DFT results

Ba3Mg3AsN2H3 in R3 was studied in TM, where its unit cell volume (hexagonal axes, Z = 3) equals 661.6 Å³.